First-principles data

* monoclinic Ba2Ho(BO3)2Cl (No. 11): r2SCAN rms displacement at 298 K (Ba, a) 0.094 Å, rms displacement at 298 K (Ba, b) 0.098 Å, rms displacement at 298 K (Ba, c) 0.100 Å, rms displacement at 298 K (Ho, a) 0.067 Å, rms displacement at 298 K (Ho, b) 0.065 Å, rms displacement at 298 K (Ho, c) 0.081 Å
* K3Pb2Cl8 (P-1): r2SCAN+rVV10 bulk over shear modulus 1.60, longitudinal sound speed 2.35 km/s, transverse sound speed 1.37 km/s, mean sound speed 1.52 km/s, Debye temperature 136 K, minimum lattice thermal conductivity 0.26 W/(m K)
* monoclinic bismuth tetratitanate (No. 15), Sn_Bi defect, growth conditions most conducive to defect formation: r2SCAN with HSE06 band edges formation energy with Fermi level in mid gap 1.38 eV
* rhombohedral CeEu3O6 (No. 148): r2SCAN plasma frequency 0.31 eV, rms Fermi velocity 0.22 ×10⁵ m/s, resistivity times mean free path 115 ×10⁻¹⁶ Ω m², lowest plasma frequency 0.28 eV, highest plasma frequency 0.37 eV, resistivity times mean free path along best axis 83.7 ×10⁻¹⁶ Ω m²
* orthorhombic ZnSnAsP (No. 24), v_As defect: HSE06 transition level above valence band (+1/0) 0.42 eV, transition level below conduction band (+1/0) 0.72 eV, transition level above valence band (0/-1) 0.69 eV, transition level below conduction band (0/-1) 0.45 eV
* hexagonal CmPt2Sn (No. 194): r2SCAN formation energy with spin-orbit coupling -0.933 eV/atom, states at Fermi level with spin-orbit coupling 0.49 per eV per atom
* tetragonal NiRh4Ga5 (No. 123): r2SCAN states at the Fermi level per eV per atom of its element (Ni 3d) 0.83, states at the Fermi level per eV per atom of its element (Rh 4d) 0.47, states at the Fermi level per eV per atom of its element (Ga 4s) 0.047, states at the Fermi level per eV per atom of its element (Ga 4p) 0.19
* monoclinic La3SnO (No. 12): r2SCAN+rVV10 mean Bader charge (La) 1.10 e, mean Bader charge (Sn) -1.88 e, mean Bader charge (O) -1.43 e
* 4H-silicon carbide, (Mg_Si + v_Si) complex: HSE06 (remark: Mg_Si–v_Si can rearrange into a lower defect; shallow levels aren't counted) highest stable charge 1 e
* rhombohedral Na3Er3ThTe8 (No. 166): r2SCAN+rVV10 electron effective mass 0.51 m_e
* orthorhombic YMg3Au2 (No. 26): r2SCAN resistivity times mean free path along worst axis 25.1 ×10⁻¹⁶ Ω m²
* AgInS2 (Pna21), Ag vacancy, in the growth that favours it most: r2SCAN with HSE06 band edges formation energy with Fermi level in mid gap 0.62 eV
* hexagonal Y6FeSe2 (No. 189): r2SCAN mean Bader charge (Y) 1.05 e, mean Bader charge (Fe) -2.86 e, mean Bader charge (Se) -1.71 e
* orthorhombic HfRhCu (No. 63): r2SCAN states at the Fermi level per eV per atom of its element (Hf 5d) 0.95, states at the Fermi level per eV per atom of its element (Rh 4d) 0.24, states at the Fermi level per eV per atom of its element (Cu 3d) 0.18
* monoclinic Y3Pd3Al8 (No. 12): r2SCAN elastic constant (C11) 184 GPa, elastic constant (C12) 66.2 GPa, elastic constant (C13) 47.0 GPa, elastic constant (C22) 187 GPa, elastic constant (C23) 76.3 GPa, elastic constant (C33) 182 GPa
* trigonal barium zincate (No. 152), Ba and Zn on each other's sites, charge: 0: r2SCAN (remark: ends as another defect, in which an exchanged atom lies far from the site that it was given) energy to exchange two nearby atoms 3.03 eV
* rhombohedral Y6TeO12 (No. 148), 600 K: r2SCAN lattice thermal conductivity (a) 3.1 W/(m K), lattice thermal conductivity (b) 3.1 W/(m K), lattice thermal conductivity (c) 3.8 W/(m K)
* cubic TaRuAs (No. 216): r2SCAN shifted to the HSE06 gap refractive index at long wavelengths 4.08, electronic permittivity 16.7, refractive index at 589 nm 4.87, onset of direct absorption at 1 per μm 1.94 eV, calculated onset above band gap 0.61 eV, onset of direct absorption at 10 per μm 2.64 eV
* BaPt(PO4)2 (C2/m), at 300 K: r2SCAN median speed (heat carriers) 2.4 km/s
* LaRuSi (P4/nmm): r2SCAN resistivity times mean free path along worst axis 17.6 ×10⁻¹⁶ Ω m²
* monoclinic LiAg4Cl7 (No. 8): r2SCAN volume 22.5 Å³/atom
* FeNi3Al4 (P4/mmm), +1.2% biaxial strain in the (100) plane: HSE06 volume 11.8 Å³/atom
* hexagonal Pt3Pd3GeSi2 (No. 189): PET-OMAD-S (machine-learned potential) lowest optical phonon at the zone centre (negative if imaginary) 38.54 cm⁻¹
* orthorhombic In3Ga2AlSb6 (No. 25): HSE06 calculated widest gap near the Fermi level 0.628 eV, calculated gap between filled and empty levels 0.628 eV
* CsNa2Be6(BO3)5 (C2), holes: r2SCAN + spin-orbit coupling (remark: The holes are so heavy that they may hop rather than move in bands, which the calculation assumes) Seebeck coefficient at 300 K (doping 1e+18 per cm³) 743 μV/K, Seebeck coefficient at 300 K (doping 1e+19 per cm³) 545 μV/K, Seebeck coefficient at 300 K (doping 1e+20 per cm³) 347 μV/K, Seebeck coefficient at 300 K (doping 1e+21 per cm³) 157 μV/K
* cubic iron monosilicide (No. 221), uniaxially strained by -1% along [001]: PBEsol volume 10.1 Å³/atom
* BaRhSn2Ge (I4mm): r2SCAN states at the Fermi level 0.44 per eV per atom
* Ta4Rh5In (P4/mmm): r2SCAN states at the Fermi level per eV per atom of its element (Ta 5d) 0.96, states at the Fermi level per eV per atom of its element (Rh 4d) 0.39, states at the Fermi level per eV per atom of its element (In 5s) 0.027, states at the Fermi level per eV per atom of its element (In 5p) 0.16
* tetragonal LaMgZnIn2 (No. 119): r2SCAN shear modulus 34.5 GPa, Young's modulus 86.2 GPa, Poisson ratio 0.25, density 6.15 g/cm³, hydrostatic bulk modulus 57.5 GPa, universal anisotropy index 0.12
* orthorhombic Pd6AuGa2 (No. 69): r2SCAN electrons per atom (filled shells, Pd 4d) 9.3, band centre from the Fermi level (filled shells, Pd 4d) -2.72 eV, electrons per atom (filled shells, Au 5d) 9.6, band centre from the Fermi level (filled shells, Au 5d) -4.59 eV, electrons per atom (filled shells, Ga 4s) 1.1, band centre from the Fermi level (filled shells, Ga 4s) -7.18 eV
* orthorhombic FeAl2 (No. 70), (001) slab, FeAl2 termination above FeAl2: r2SCAN work function 4.43 eV
* orthorhombic ScRuRhGa (No. 47): r2SCAN quadrupole coupling size (Ru) 36.3 MHz, highest NQR line (Ru) 10.0 MHz, field gradient Vzz (Rh) -8.00 ×10²¹ V/m², field gradient's asymmetry (Rh) 0.15, field gradient Vzz (Ga) -4.20 ×10²¹ V/m², field gradient's asymmetry (Ga) 0.67